orthorhombic CrThO10I2 (space group P212121) was studied in r²SCAN, where its absolute value of the nuclear quadrupole coupling constant of thorium equals 1740 MHz and its highest NQR transition frequency for Th equals 496 MHz. Within r²SCAN+rVV10, orthorhombic PdRb2Br2Cl2 (space group Pmm2) is found to have an absolute value of the nuclear quadrupole coupling constant of chlorine of 33.0 MHz and a highest NQR transition frequency for Cl of 16.6 MHz. Na2MnCl4 (space group Pbam) was studied in r²SCAN+U, where its absolute value of the nuclear quadrupole coupling constant of manganese equals 18.7 MHz and its highest NQR transition frequency for Mn equals 5.28 MHz. Within r²SCAN, rhombohedral SrPdAgZn intermetallic (space group R3m) is found to have an absolute value of the nuclear quadrupole coupling constant of zinc of 20.8 MHz and a highest NQR transition frequency for Zn of 6.23 MHz. orthorhombic rubidium potassium tin chloride (RbK2Sn2Cl7) (space group Imm2) was studied in r²SCAN+rVV10, where its absolute value of the nuclear quadrupole coupling constant of potassium equals 2.54 MHz, its highest NQR transition frequency for K equals 1.38 MHz, its main component V_zz of the EFG tensor at Sn equals -12.7 ×10²¹ V/m² and its electric field gradient asymmetry η at the tin nucleus equals 0.34. Ta4Nb4Ru (space group I4/mmm) was studied in r²SCAN, where its absolute value of the nuclear quadrupole coupling constant of niobium equals 15.8 MHz, its highest NQR transition frequency for Nb equals 2.63 MHz, its main component V_zz of the EFG tensor at Ru equals 7.96 ×10²¹ V/m², its electric field gradient asymmetry η at the ruthenium nucleus equals 0.00, its absolute value of the nuclear quadrupole coupling constant of ruthenium equals 88.5 MHz and its highest NQR transition frequency for Ru equals 26.6 MHz. Within r²SCAN+rVV10, monoclinic scandium niobium sulfide (ScNbS4) (space group C2/m) is found to have an absolute value of the nuclear quadrupole coupling constant of niobium of 53.7 MHz and a highest NQR transition frequency for Nb of 8.72 MHz. Within r²SCAN, hexagonal Zn3Ga3Sn intermetallic (space group P63/mmc) is found to have an absolute value of the nuclear quadrupole coupling constant of gallium of 22.3 MHz and a highest NQR transition frequency for Ga of 12.5 MHz. Within r²SCAN, orthorhombic BaMg10Al2 intermetallic (space group Fmmm) is found to have an absolute value of the nuclear quadrupole coupling constant of aluminum of 3.41 MHz and a highest NQR transition frequency for Al of 0.990 MHz. monoclinic Zr2Co2Zn3 intermetallic (space group C2/m) was studied in r²SCAN, where its absolute value of the nuclear quadrupole coupling constant of cobalt equals 28.6 MHz and its highest NQR transition frequency for Co equals 6.13 MHz. rhombohedral ordered FrCd0.5Zn1.5F6 (space group R-3m) was studied in r²SCAN, where its absolute value of the nuclear quadrupole coupling constant of zinc equals 2.06 MHz and its highest NQR transition frequency for Zn equals 0.609 MHz. Within r²SCAN+rVV10, monoclinic C6H5N3OS (space group P21) is found to have an absolute value of the nuclear quadrupole coupling constant of sulfur of 35.4 MHz and a highest NQR transition frequency for S of 19.0 MHz. Within r²SCAN, orthorhombic ordered Hf0.5Zr0.5Si (space group Pmn21) is found to have an absolute value of the nuclear quadrupole coupling constant of zirconium of 7.26 MHz and a highest NQR transition frequency for Zr of 2.14 MHz. Na6GaF12 (space group R-3) was studied in r²SCAN, where its absolute value of the nuclear quadrupole coupling constant of gallium equals 9.06 MHz and its highest NQR transition frequency for Ga equals 4.53 MHz. monoclinic rubidium calcium beryllium selenide (Rb2CaBe2Se4) (space group C2/m) was studied in r²SCAN+rVV10, where its absolute value of the nuclear quadrupole coupling constant of calcium equals 3.53 MHz, its highest NQR transition frequency for Ca equals 0.753 MHz, its main component V_zz of the EFG tensor at Be equals -0.31 ×10²¹ V/m², its electric field gradient asymmetry η at the beryllium nucleus equals 0.12, its absolute value of the nuclear quadrupole coupling constant of beryllium equals 0.398 MHz and its highest NQR transition frequency for Be equals 0.200 MHz. Within r²SCAN+U+rVV10, cubic cesium manganese tin chloride (Cs2MnSnCl6) (space group Fm-3m) is found to have an absolute value of the nuclear quadrupole coupling constant of chlorine of 18.9 MHz and a highest NQR transition frequency for Cl of 9.47 MHz. triclinic C20H12ClFO2S (space group P-1) was studied in r²SCAN+rVV10, where its absolute value of the nuclear quadrupole coupling constant of chlorine equals 68.9 MHz, its highest NQR transition frequency for Cl equals 34.5 MHz, its main component V_zz of the EFG tensor at F equals 27.1 ×10²¹ V/m² and its electric field gradient asymmetry η at the fluorine nucleus equals 0.20. Within r²SCAN, tetragonal NiSr2AsN (space group P4/mmm) is found to have an absolute value of the nuclear quadrupole coupling constant of nickel of 9.38 MHz, a highest NQR transition frequency for Ni of 4.69 MHz, a main component V_zz of the EFG tensor at As of 22.9 ×10²¹ V/m², an electric field gradient asymmetry η at the arsenic nucleus of 0.00, an absolute value of the nuclear quadrupole coupling constant of arsenic of 172 MHz and a highest NQR transition frequency for As of 86.0 MHz. Within r²SCAN, InGa (space group C2/m) is found to have an absolute value of the nuclear quadrupole coupling constant of gallium of 23.1 MHz and a highest NQR transition frequency for Ga of 11.6 MHz. tetragonal ScTi3Zn4 intermetallic (space group P4/mmm) was studied in r²SCAN, where its absolute value of the nuclear quadrupole coupling constant of zinc equals 2.77 MHz and its highest NQR transition frequency for Zn equals 0.828 MHz. Within r²SCAN+rVV10, CsBeScSe3 (space group Cmcm) is found to have an absolute value of the nuclear quadrupole coupling constant of beryllium of 0.340 MHz, a highest NQR transition frequency for Be of 0.178 MHz, a main component V_zz of the EFG tensor at Sc of 1.63 ×10²¹ V/m², an electric field gradient asymmetry η at the scandium nucleus of 0.24, an absolute value of the nuclear quadrupole coupling constant of scandium of 8.68 MHz and a highest NQR transition frequency for Sc of 1.85 MHz. tetragonal zirconium molybdenum silicide (Zr2MoSi2) (space group P4/mbm) was studied in r²SCAN, where its absolute value of the nuclear quadrupole coupling constant of molybdenum equals 2.38 MHz, its highest NQR transition frequency for Mo equals 0.715 MHz, its main component V_zz of the EFG tensor at Si equals 2.04 ×10²¹ V/m² and its electric field gradient asymmetry η at the silicon nucleus equals 0.31. tetragonal BaNiGa3 intermetallic (space group I4mm) was studied in r²SCAN, where its absolute value of the nuclear quadrupole coupling constant of nickel equals 2.36 MHz and its highest NQR transition frequency for Ni equals 1.18 MHz. Within r²SCAN+rVV10, monoclinic ordered Ra2CuO2I0.5Br0.5 (space group P2/m) is found to have an absolute value of the nuclear quadrupole coupling constant of bromine of 28.8 MHz and a highest NQR transition frequency for Br of 14.5 MHz. monoclinic barium zinc fluoride (Ba2ZnF6) (space group P21/c) was studied in r²SCAN, where its absolute value of the nuclear quadrupole coupling constant of zinc equals 8.38 MHz and its highest NQR transition frequency for Zn equals 2.39 MHz. monoclinic rubidium potassium europium fluoride (Rb2KEuF6) (space group P21/c) was studied in r²SCAN, where its absolute value of the nuclear quadrupole coupling constant of potassium equals 0.936 MHz and its highest NQR transition frequency for K equals 0.478 MHz. tetragonal BaSr2Mg intermetallic (space group P4mm) was studied in r²SCAN, where its absolute value of the nuclear quadrupole coupling constant of magnesium equals 0.982 MHz and its highest NQR transition frequency for Mg equals 0.295 MHz. Within r²SCAN+rVV10, rhombohedral rubidium magnesium protactinium sulfide (Rb3MgPa3S8) (space group R-3m) is found to have an absolute value of the nuclear quadrupole coupling constant of magnesium of 0.636 MHz and a highest NQR transition frequency for Mg of 0.191 MHz. Within r²SCAN+rVV10, orthorhombic C12H6F2N2O4Zn (space group Fdd2) is found to have an absolute value of the nuclear quadrupole coupling constant of nitrogen of 3.45 MHz, a highest NQR transition frequency for N of 2.73 MHz, a main component V_zz of the EFG tensor at F of 27.8 ×10²¹ V/m² and an electric field gradient asymmetry η at the fluorine nucleus of 0.18. Within r²SCAN+rVV10, monoclinic CuClF4 (space group P2/c) is found to have an absolute value of the nuclear quadrupole coupling constant of chlorine of 151 MHz and a highest NQR transition frequency for Cl of 75.8 MHz. hexagonal La3Mg3AuTl2 intermetallic (space group P-62m) was studied in r²SCAN, where its absolute value of the nuclear quadrupole coupling constant of magnesium equals 0.838 MHz, its highest NQR transition frequency for Mg equals 0.250 MHz, its main component V_zz of the EFG tensor at Tl equals -23.3 ×10²¹ V/m² and its electric field gradient asymmetry η at the thallium nucleus equals 0.00. CsBSe2 (space group C2/c) was studied in r²SCAN+rVV10, where its absolute value of the nuclear quadrupole coupling constant of boron equals 0.153 MHz, its highest NQR transition frequency for B equals 0.081 MHz, its main component V_zz of the EFG tensor at Se equals -27.1 ×10²¹ V/m² and its electric field gradient asymmetry η at the selenium nucleus equals 0.73.